* LiLa<sub>2</sub>HO<sub>3</sub> (Immm, orthorhombic), electron transport: r2SCAN+SOC Seebeck coefficient at 300 K (doping 1e+18 per cm³) -521 μV/K, Seebeck coefficient at 300 K (doping 1e+19 per cm³) -325 μV/K, Seebeck coefficient at 300 K (doping 1e+20 per cm³) -147 μV/K, Seebeck coefficient at 300 K (doping 1e+21 per cm³) -28 μV/K
* Bi2TeS2 (R3m), electrons: r2SCAN+SOC (remark: The undoped crystal's own electrons and holes change the coefficient by 10 μV/K or more up to 10¹⁹ per cm³ at 600 K and up to 10¹⁹ at 900 K, and the second set's often at heavier doping and lower temperature too. Those values hang on the gap, and on giving electrons and holes the same relaxation time. r2SCAN usually makes a gap too narrow. HSE06 gives these bands a gap of 0.31 eV) Seebeck coefficient at 300 K (doping 1e+18 per cm³) -290 μV/K, Seebeck coefficient at 300 K (doping 1e+19 per cm³) -123 μV/K, Seebeck coefficient at 300 K (doping 1e+20 per cm³) -56 μV/K
* lithium phosphate monobasic (LiH<sub>2</sub>PO<sub>4</sub>) (Pna2<sub>1</sub>, orthorhombic), holes: HSE06+SOC Seebeck coefficient at 300 K (doping 1e+18 per cm³) 774 μV/K, Seebeck coefficient at 300 K (doping 1e+19 per cm³) 575 μV/K, Seebeck coefficient at 300 K (doping 1e+20 per cm³) 377 μV/K, Seebeck coefficient at 300 K (doping 1e+21 per cm³) 180 μV/K
* BaSb<sub>2</sub>Xe<sub>5</sub>F<sub>22</sub> (Fmmm, orthorhombic), holes: r2SCAN+SOC (remark: The holes are so heavy that they may hop rather than move in bands, which the calculation assumes) Seebeck coefficient at 300 K (doping 1e+18 per cm³) 682 μV/K, Seebeck coefficient at 300 K (doping 1e+19 per cm³) 483 μV/K, Seebeck coefficient at 300 K (doping 1e+20 per cm³) 284 μV/K, Seebeck coefficient at 300 K (doping 1e+21 per cm³) 69 μV/K
* Ag<sub>2</sub>GeSe<sub>2</sub>S (Cmc2<sub>1</sub>, orthorhombic), electron transport: HSE06+SOC Seebeck coefficient at 300 K (doping 1e+18 per cm³) -256 μV/K, Seebeck coefficient at 300 K (doping 1e+19 per cm³) -97 μV/K, Seebeck coefficient at 300 K (doping 1e+20 per cm³) -26 μV/K
* Ag2CdI4 (I-42m), electrons: HSE06+SOC Seebeck coefficient at 300 K (doping 1e+18 per cm³) -324 μV/K, Seebeck coefficient at 300 K (doping 1e+19 per cm³) -145 μV/K, Seebeck coefficient at 300 K (doping 1e+20 per cm³) -40 μV/K
* C7H9N2NaO6 (P-1), holes: r2SCAN+SOC (remark: The undoped crystal's own electrons and holes change the coefficient by 10 μV/K or more up to 10¹⁸ per cm³ at 900 K, and the second set's often at heavier doping and lower temperature too. Those values hang on the gap, and on giving electrons and holes the same relaxation time. r2SCAN usually makes a gap too narrow. HSE06 gives these bands a gap of 2.17 eV; The holes are so heavy that they may hop rather than move in bands, which the calculation assumes) Seebeck coefficient at 300 K (doping 1e+18 per cm³) 705 μV/K, Seebeck coefficient at 300 K (doping 1e+19 per cm³) 507 μV/K, Seebeck coefficient at 300 K (doping 1e+20 per cm³) 307 μV/K, Seebeck coefficient at 300 K (doping 1e+21 per cm³) 100 μV/K
* CdInSbS (R3m), holes: r2SCAN+SOC (remark: The undoped crystal's own electrons and holes change the coefficient by 10 μV/K or more up to 10¹⁹ per cm³ at 300 K, up to 10¹⁹ at 600 K and up to 10²⁰ at 900 K, and the second set's often at heavier doping and lower temperature too. Those values hang on the gap, and on giving electrons and holes the same relaxation time. r2SCAN usually makes a gap too narrow. HSE06 gives these bands a gap of 0.04 eV) Seebeck coefficient at 300 K (doping 1e+18 per cm³) 58 μV/K, Seebeck coefficient at 300 K (doping 1e+19 per cm³) 123 μV/K, Seebeck coefficient at 300 K (doping 1e+20 per cm³) 57 μV/K
* ordered Ba<sub>0.5</sub>Sr<sub>0.5</sub>As (P-62m, hexagonal), holes: r2SCAN+SOC (remark: The undoped crystal's own electrons and holes change the coefficient by 10 μV/K or more up to 10¹⁸ per cm³ at 600 K and up to 10¹⁹ at 900 K, and the second set's often at heavier doping and lower temperature too. Those values, of which some even have their sign reversed, hang on the gap, and on giving electrons and holes the same relaxation time. r2SCAN usually makes a gap too narrow. HSE06 gives these bands a gap of 0.82 eV) Seebeck coefficient at 300 K (doping 1e+18 per cm³) 452 μV/K, Seebeck coefficient at 300 K (doping 1e+19 per cm³) 259 μV/K, Seebeck coefficient at 300 K (doping 1e+20 per cm³) 103 μV/K, Seebeck coefficient at 300 K (doping 1e+21 per cm³) 37 μV/K
* BaScSe<sub>2</sub>F (P4/mmm, tetragonal), holes: HSE06+SOC Seebeck coefficient at 300 K (doping 1e+18 per cm³) 410 μV/K, Seebeck coefficient at 300 K (doping 1e+19 per cm³) 219 μV/K, Seebeck coefficient at 300 K (doping 1e+20 per cm³) 76 μV/K, Seebeck coefficient at 300 K (doping 1e+21 per cm³) 42 μV/K
* Cu<sub>3</sub>AsSe<sub>3</sub>S (Cm, monoclinic), holes: r2SCAN+SOC (remark: The undoped crystal's own electrons and holes change the coefficient by 10 μV/K or more up to 10²¹ per cm³ at 300 K, up to 10²¹ at 600 K and up to 10²¹ at 900 K, and the second set's often at heavier doping and lower temperature too. Those values hang on the overlap, and on giving electrons and holes the same relaxation time. r2SCAN can close a real gap. HSE06 gives these bands no gap) Seebeck coefficient at 300 K (doping 1e+18 per cm³) 26 μV/K, Seebeck coefficient at 300 K (doping 1e+19 per cm³) 26 μV/K, Seebeck coefficient at 300 K (doping 1e+20 per cm³) 27 μV/K, Seebeck coefficient at 300 K (doping 1e+21 per cm³) 27 μV/K
* CaPdSeO6 (P312), holes: r2SCAN+SOC Seebeck coefficient at 300 K (doping 1e+18 per cm³) 705 μV/K, Seebeck coefficient at 300 K (doping 1e+19 per cm³) 507 μV/K, Seebeck coefficient at 300 K (doping 1e+20 per cm³) 313 μV/K, Seebeck coefficient at 300 K (doping 1e+21 per cm³) 148 μV/K